Compound & Symmetry & System & Theory & Remark & Result & lab value \\
\hline
Sr5Co2F16 & Ccce & - & r²SCAN+U & - & energy above hull 2 meV/atom; density 4.20 g/cm³ & - \\
rhombohedral Ti$_7$C$_3$ & No. 166 & - & r2SCAN meta-GGA & - & magnetic moment 0.00 μB per atom & - \\
GeSiSe3 & P-31m & at 600 K & r²SCAN+rVV10 & - & frequency below which heat is carried in 100 nm grains (50%) 38 cm-1; frequency below which heat is carried in 100 nm grains (90%) 90 cm-1 & - \\
LiMnPO4 & Pnma & - & revPBE+D3 & D3 may have made this false; of the electrons alone, at long wavelengths & refractive index 1.81; birefringence 0.0470 & refractive index = 1.663 (at 589 nm, least principal value), size of the birefringence = 0.014 (lithiophilite, at 589 nm, approximate maximum birefringence) \\
monoclinic antimony triselenide (Sb$_2$Se$_3$) & No. 14 & temperature: 300, mass of: Se, mass: 32.1 & Boltzmann equation in r²SCAN+rVV10, with Se's mass set to 32.1 & - & share of the lattice thermal conductivity that is tunnelling between modes at 300 K by the Boltzmann equation in r2SCAN, with one element's mass changed 7.55 %; share of the heat-carrying phonons' scattering that is by four-phonon collisions at 300 K by the Boltzmann equation in r2SCAN, with one element's mass changed 9.7 %; free path beyond which half of the heat is carried at 300 K by the Boltzmann equation in r2SCAN, with one element's mass changed 25.1 nm; lattice thermal conductivity along a at 300 K by the Boltzmann equation in r2SCAN, with one element's mass changed 1.74 W/(m K); lattice thermal conductivity along b at 300 K by the Boltzmann equation in r2SCAN, with one element's mass changed 0.78 W/(m K); lattice thermal conductivity along c at 300 K by the Boltzmann equation in r2SCAN, with one element's mass changed 2.36 W/(m K) & - \\
triclinic Li$_2$Ba$_7$Cd$_2$P$_{12}$O$_{40}$ & No. 2 & - & r2SCAN meta-GGA & - & formation energy -2.73 eV per atom & - \\
Cd3ZnTe4 & I-42m & - & r²SCAN shifted to the HSE06 gap with spin–orbit coupling & - & theoretical onset above band gap 0.18 eV; onset of direct absorption at 10 per μm 2.68 eV; direct absorption at 589 nm 4.5 per μm; efficiency of an ideal solar cell 0.5 μm thick by direct absorption 28.2 % & - \\
orthorhombic tantala (Ta$_2$O$_5$) & No. 59 & - & r2SCAN meta-GGA & - & highest phonon frequency 1027 cm-1; highest longitudinal phonon frequency at gamma 1007 cm-1; mean phonon frequency 368 cm-1; Debye temperature of the mean phonon frequency 706 K; widest phonon gap 0 cm-1; zero point energy 68.4 meV/atom & - \\
monoclinic Fe$_2$VSe$_4$ & No. 12 & - & GGA-PBEsol & - & plasma energy (carriers by spin, each) 1.2 eV; states at Fermi level (carriers by spin, each) 0.42 per eV per atom; electron phonon coupling lambda (carriers by spin, each) 0.78; transport electron phonon coupling (carriers by spin, each) 0.78 & - \\
monoclinic LaAsP$_4$ & No. 11 & at a temperature of 600 K & r2SCAN meta-GGA & - & frequency below which heat is carried in 100 nm grains (50%) 59 cm-1; frequency below which heat is carried in 100 nm grains (90%) 134 cm-1 & - \\
Ti3Mo2Pt & P4/mmm & at 2 GPa & PET-OMat-S (machine-learned potential) & - & lowest optical phonon at the zone centre (negative if imaginary) 61.63 cm⁻¹ & - \\
rock salt potassium fluoride & - & - & r2SCAN meta-GGA & - & mean on site force constant (K) 51 N/m; mean on site force constant (F) 44 N/m & - \\
tetragonal CoFeAlO$_4$ & No. 91 & - & r²SCAN+U & - & highest mode slope 4.5 cm-1/GPa; highest mode Gruneisen parameter 1.22; least Gruneisen parameter of modes from 50 cm-1 -0.7; bulk modulus 197 GPa & - \\
Sc3InS & Pnma & (001) surface, ending in half a plane of In over Sc & r2SCAN meta-GGA & - & work function 3.53 eV & - \\
c-boron phosphide & - & - & vdW-DF3-opt2 & - & elastic constant C33 342 GPa; elastic constant C44 186 GPa; elastic constant C66 186 GPa & C44 = 160 GPa (293 K) \\
Cl7Tl3U & P1 & - & r²SCAN+U & - & mean Bader basin volume (Tl) 33.1 Å³; mean Bader basin volume (U) 18.9 Å³; mean Bader basin volume (Cl) 32.0 Å³ & - \\
tetragonal K$_2$SrP$_4$O$_{12}$ & No. 82 & point defect $\mathrm{O_{i}}$ & r²SCAN with HSE06 band edges & - & zero phonon line (electron capture at charge -1) 3.42 eV; relaxation energy (electron capture at charge -1) 1.81 eV; mean phonon energy (electron capture at charge -1) 80 meV; classical barrier to nonradiative capture (electron capture at charge -1) 0.36 eV; emission peak if radiative (electron capture at charge -1) 1.61 eV; emission width at 300 K (electron capture at charge -1) 0.93 eV & - \\
tetragonal MgTaRu$_2$ & No. 123 & - & HSE06 hybrid DFT & - & lowest optical phonon at the zone centre (negative if imaginary) 112.0 cm⁻¹ & - \\
rhombohedral RbAu$_3$Si & No. 160 & - & N12 & - & shear modulus (Hill average) 20.40 GPa; Young's modulus (Hill average) 55.37 GPa; elastic constant C11 109.8 GPa; elastic constant C12 59.67 GPa; elastic constant C13 48.15 GPa; elastic constant C33 70.78 GPa & - \\
tetragonal LaAu$_2$Zn$_2$B & No. 123 & - & MACE-MPA-0 (machine-learned potential) & - & shear modulus (Hill average) 35.98 GPa; Young's modulus (Hill average) 95.79 GPa; elastic constant C11 166.2 GPa; elastic constant C12 55.79 GPa; elastic constant C13 68.16 GPa; elastic constant C33 135.6 GPa & - \\
tetragonal Co$_3$PtAl$_4$ & No. 123 & - & r2SCAN meta-GGA & - & field gradient Vzz (Al) 0.08 ×10²¹ V/m²; quadrupole coupling size (Al) 0.276 MHz; highest NQR line (Al) 0.083 MHz & - \\
NdP3O9·3H2O & P-6 & - & r2SCAN meta-GGA & - & formation energy -2.03 eV per atom & - \\
tetragonal MnNi$_5$Te & No. 123 & - & r2SCAN meta-GGA & - & sizes of spin moments (with spin-orbit coupling, Mn) 3.66 μB; net spin moment (with spin-orbit coupling) 6.14 μB per formula unit & - \\
K2LaBiTe4 & P2/m & at 300 K & r²SCAN+rVV10 & - & median free path (heat carriers) 14 nm; median speed (heat carriers) 1.4 km/s; median lifetime (heat carriers) 9.8 ps & - \\